[rMS-RPBEl] CuSO4 (I-4) (remark: doubtful: it relaxed to a cell whose proportions differ from the given one's by over 8%; another spin order may be lower): magnetic moment = 1.00 μB per formula unit
[r2SCAN meta-GGA] Mn5Ge2 (Ibam) (remark: the magnetic order is undecided): magnetic moment = 2.50 μB per formula unit
[r2SCAN+U] K3Cr4F12 (Pmm2): magnetic moment = 15.00 μB per formula unit
[r2SCAN+rVV10] Sr3Pb3Cu3O8Cl (Pm): magnetic moment = 0.00 μB per formula unit
[r2SCAN meta-GGA] ScVFe2 (Fm-3m): magnetic moment = 1.6 μB per formula unit
[r2SCAN meta-GGA] GdHgSbO (P4/nmm): magnetic moment = 0.00 μB per formula unit
[r2SCAN+rVV10] CdV2O6 (Cmce): magnetic moment = 0.00 μB per formula unit
[r2SCAN meta-GGA] Na6Ti7O14 (R-3): magnetic moment = 0.00 μB per formula unit
[HSE12] BaVRuO6 (P312) (remark: not the ground state): magnetic moment = 3.00 μB per formula unit
[r2SCAN+rVV10] MgZrNi2Bi2 (P-4m2): magnetic moment = 0.00 μB per formula unit
[r2SCAN meta-GGA] Cu4Ga2O7 (P6_3/mmc) (remark: another spin order may be lower): magnetic moment = 3.99 μB per formula unit
[r2SCAN meta-GGA] Nb5Pd4P4 (I4/m): magnetic moment = 0.00 μB per formula unit
[r2SCAN meta-GGA] CuNiCrF6 (P321) (remark: another spin order may be lower): magnetic moment = 5.00 μB per formula unit
[HSE06 hybrid DFT] Zn2MoO4(SeO3) (P2_1): magnetic moment = 0.00 μB per formula unit
[r2SCAN+rVV10] CdZn3Te4 (I-42m): magnetic moment = 0.00 μB per formula unit
[r2SCAN meta-GGA] Ba3Sc2F12 (Immm): magnetic moment = 0.00 μB per formula unit
[r2SCAN meta-GGA] Mg2B5 (P6/m): magnetic moment = 0.00 μB per formula unit
[r2SCAN meta-GGA] tetragonal ThAs2: magnetic moment = 0.00 μB per formula unit
[GGA-PBEsol] cubic perovskite BaRuO3: magnetic moment = 1.53 μB per formula unit
[r2SCAN+rVV10] LaI2 (I4/mmm): magnetic moment = 0.00 μB per formula unit
[r2SCAN meta-GGA] CuCr4VS8 (F-43m): magnetic moment = 14.0 μB per formula unit
[HSE03] Ba2CoMoO6 (Fm-3m) (remark: other calculations of this phase find no net moment): magnetic moment = 3.0 μB per formula unit
[r2SCAN meta-GGA] LaTa5N4 (P2_1/m): magnetic moment = 0.00 μB per formula unit
[LDA+SOC] MoPbO2 (C2/m): magnetic moment = 0.00 μB per formula unit
[r2SCAN+rVV10] TeS2 (C2): magnetic moment = 0.00 μB per formula unit
[r2SCAN meta-GGA] Na3ErV2O8 (P2_1/c) (remark: 4f moments left out): magnetic moment = 0.00 μB per formula unit
[r2SCAN meta-GGA] Y2(CO3)2(SO4) (C2/c): magnetic moment = 0.00 μB per formula unit
[GGA-PBEsol] Ni2Co3 (I4/mmm) (remark: another spin order may be lower): magnetic moment = 6.26 μB per formula unit
[HSE06 hybrid DFT] PbWO4 (Cmc21): magnetic moment = 0.00 μB per formula unit
[r2SCAN meta-GGA] FeTlAl (I4mm) (remark: another spin order may be lower): magnetic moment = 2.31 μB per formula unit
[HSE06 hybrid DFT] SmAgZnP2 (P3m1) (remark: 4f moments left out): magnetic moment = 0.00 μB per formula unit
[r2SCAN meta-GGA] Li3PtSn (R3m): magnetic moment = 0.00 μB per formula unit